Computed values

## BaPt3As (space group Cmcm)
r2SCAN results
volume per atom: 20 Å³/atom

## CrNi2 (space group Cmcm), on the lattice of WNi2
HSE06 results
theoretical energy gap: 0.0 eV

## L12 TaRh3 (space group Pm-3m)
PET-OMat-S (machine-learned potential) results
lowest optical phonon frequency at Γ (imaginary shown as negative): 124.4 cm^-1

## K2NiF4-type Ba2ZrO4, substitutional nitrogen on the oxygen site, site 4c at 0 0.5 0
r²SCAN with HSE06 band edges results
remark: further charges may be stable
number of unpaired spins in charge state +3: 2
number of unpaired spins in charge state +2: 1
number of unpaired spins in charge state 0: 1
number of unpaired spins in charge state -1: 0.00

## HfMo3O6 (space group P-1)
r2SCAN results
magnetization M: 0.0 μB/atom

## Pt7SnGe2 (space group I4/mmm)
r2SCAN results
E_form: -0.4 eV/atom

## Bi2Al4O9(100)/ZrOS(110) heterojunction
r²SCAN+rVV10 with HSE06 band edges results
valence band lineup (Bi2Al4O9 measured from ZrOS): 0.108 eV
conduction band lineup (Bi2Al4O9 measured from ZrOS): 0.485 eV

## ordered Cs0.75Rb0.25F (space group I4/mmm)
HSE06 results
theoretical energy gap: 7.2 eV

## CuRuO3 (space group Im-3)
r2SCAN results
magnetic polarization J: 0.35 T
spin polarisation P(EF): -100 %

## CuInZrSe3 (space group Cmcm), substitutional niobium on the zirconium site
HSE06 results
transition level ε(+/0) measured from the VBM: 0.10 eV
transition level ε(+/0) measured down from the CBM: 0.69 eV

## Ti2RhPt (space group P4/mmm)
r2SCAN results
free-carrier plasma frequency: 4.88 eV
Fermi velocity vF (rms): 4.37 ×10⁵ m/s
product of electrical resistivity ρ and carrier mean free path λ: 10.1 ×10⁻¹⁶ Ω m²
lowest plasma frequency ωp: 4.85 eV
maximum plasma frequency: 4.95 eV
ρλ product along the best axis: 9.78 ×10⁻¹⁶ Ω m²

## Co2P3O10 (space group P21/m)
r²SCAN+U results
volume per atom: 11 Å³/atom

## InSb3Te6 (space group P21/m)
r²SCAN+rVV10 results
E_hull: 72 meV per atom
cohesive energy: 2.73 eV/atom
mass per unit volume: 6.06 g/cc
energy of formation including the spin-orbit interaction: -0.123 eV/atom

## Nb2SbO7F (space group Cmmm), p-type carriers
r²SCAN+SOC results
(S²σ/τ)_max at T = 300 K: 15 ×10¹⁰ W/(m K² s)
(S²σ/τ)_max at T = 600 K: 31 ×10¹⁰ W/(m K² s)
(S²σ/τ)_max at T = 900 K: 43 ×10¹⁰ W/(m K² s)

## La2YPd2AgIn3 (space group Amm2)
r2SCAN results
Pd-site Vzz: 16.4 ×10²¹ V/m²
η of the EFG at Pd: 0.10
magnitude of CQ(Pd): 261 MHz
maximum palladium nuclear quadrupole resonance (NQR) frequency: 78.2 MHz
Ag-site Vzz: 2.32 ×10²¹ V/m²
η of the EFG at Ag: 0.32

## Cu2MgSiS4 (space group I-42m), substitutional nitrogen on the sulfur site
DD-RSH-CAM results
remark: further charges may be stable
transition level ε(0/-) measured from the VBM: 1.58 eV
transition level ε(0/-) measured down from the CBM: 2.16 eV